LaAlF6 (Fm-3m), uniaxial [110] strain of +2%
functional: HSE06+BSE
remark: doubtful
lowest direct exciton binding energy: 2.864 eV
E_opt (first bright exciton): 6.529 eV
index of refraction at 589 nm (excitons included): 1.417

GeGa2O4 (Ama2), -2% biaxial strain in the (010) plane
functional: HSE06+BSE
lowest direct exciton binding energy: 0.639 eV
E_opt (first bright exciton): 4.047 eV
index of refraction at 589 nm (excitons included): 2.101

FrAgSnCl2F4 (C2)
functional: HSE06+BSE
lowest direct exciton binding energy: 2.036 eV

K2TlPO4 (Imm2), (001) biaxial strain, ε = -0.75%
functional: HSE06+BSE
lowest direct exciton binding energy: 0.920 eV
E_opt (first bright exciton): 4.126 eV
index of refraction at 589 nm (excitons included): 1.942

H2InCl5 (P1)
functional: HSE06+BSE
lowest direct exciton binding energy: 1.897 eV
E_opt (first bright exciton): 3.479 eV
index of refraction at 589 nm (excitons included): 1.781

HfW2O8 (P-3m1), (0001) biaxial strain, ε = +2%
functional: HSE06+BSE
lowest direct exciton binding energy: 1.272 eV
E_opt (first bright exciton): 3.989 eV
index of refraction at 589 nm (excitons included): 2.069

Mg3In2O6 (R3m)
functional: G0W0+BSE
lowest direct exciton binding energy: 0.420 eV
index of refraction at 589 nm (excitons included): 1.868

AlNbO4 (F-43m)
functional: HSE06+BSE
lowest direct exciton binding energy: 2.887 eV
E_opt (first bright exciton): 4.160 eV
index of refraction at 589 nm (excitons included): 1.655